| compound | space group | method | remark | result |
|---|---|---|---|---|
| Bi6Mn5Lu | P-3m1, trigonal | r²SCAN | - | unit-cell volume (Z = 1) 304.1 Å³ |
| ordered Hg0.25Zn0.75S0.75Te0.25 | P3m1, trigonal | PBEsol | - | unit-cell volume 182.4 Å³; number of atoms in the cell 8; volume per atom 22.80 Å³ |
| Al3PAs2 | P3m1 | LDA | - | unit-cell volume (6 atoms) 129.2 Å³ |
| W2TiVO8 | Pmmm | PBE | doubtful | unit-cell volume (12 atoms) 130.5 Å³; volume per atom 10.87 Å³ |
| LaCrOSe2 | Pnma | r²SCAN | - | unit-cell volume (Z = 4) 390.4 Å³ |
| GaTi8C4 | I4/m, tetragonal | r²SCAN | - | unit-cell volume (Z = 2) 346.3 Å³ |
| RuZrBa2O6 | Fm-3m, cubic | r²SCAN | - | unit-cell volume (40 atoms) 550.4 Å³ |
| ordered Sr3Al0.5In0.5O | Fm-3m, cubic | PET-MAD-S 1.6 (machine-learned potential) | - | unit-cell volume 1128 Å³; number of atoms in the cell 40; volume per atom 28.20 Å³ |
| Ga2AlN3 | Cc | PBE | - | unit-cell volume (24 atoms) 273.2 Å³ |
| Pt3NiY4 | Pm, monoclinic | r²SCAN | - | unit-cell volume 173.2 Å³; number of atoms in the cell 8 |
| HgMg6Se3Te4 | R3m, rhombohedral | PBEsol | - | unit-cell volume (hexagonal axes) 1276 Å³; number of atoms in the cell 42 |
| MnLiKTe2 | I-4m2, tetragonal | r2SCAN+rVV10 | - | unit-cell volume 289.0 Å³; number of atoms in the cell 10 |
| PON | Ima2 | r²SCAN | - | unit-cell volume 158.8 Å³; number of formula units Z 4 |
| PtBr2 | Pnnm, orthorhombic | r2SCAN+rVV10 | - | unit-cell volume 157.8 Å³; number of formula units Z 2; volume per atom 26.30 Å³ |
| cristobalite-type AlPO4 | I-4, tetragonal | r²SCAN | - | unit-cell volume 185.4 Å³; number of formula units Z 2; volume per atom 15.45 Å³ |
| ZnSn2PbTe4 | Pmm2, orthorhombic | r²SCAN | - | unit-cell volume (Z = 1) 255.8 Å³ |
| ordered Cd0.5Zn0.5O | Pna21, orthorhombic | r2SCAN+rVV10 | - | unit-cell volume (16 atoms) 219.2 Å³ |
| V4Ti2H13 | Amm2, orthorhombic | PBEsol | - | unit-cell volume (38 atoms) 229.5 Å³; volume per atom 6.040 Å³ |
| Zn3BeS4 | P-43m, cubic | PET-OMat-S+D3(BJ) (machine-learned potential) | - | unit-cell volume (Z = 1) 143.6 Å³ |
| ZrAg3F7 | Cm, monoclinic | r2SCAN+rVV10 | - | unit-cell volume (22 atoms) 309.0 Å³; volume per atom 14.04 Å³ |
| ordered Ba1.5Ca0.5BeN2 | Amm2, orthorhombic | r²SCAN | - | unit-cell volume (20 atoms) 382.9 Å³; volume per atom 19.14 Å³ |
| TiGeSb | P4/nmm | rev-vdW-DF2 | - | unit-cell volume 116.9 Å³; number of atoms in the cell 6 |
| Ti2TaNbAl12 | Pmmm | PBEsol | - | unit-cell volume 249.6 Å³; number of formula units Z 1 |
| Sn2Cu3Ag3 | P-6m2, hexagonal | MACE-MPA-0 (machine-learned potential) | - | unit-cell volume 136.6 Å³; number of formula units Z 1; volume per atom 17.07 Å³ |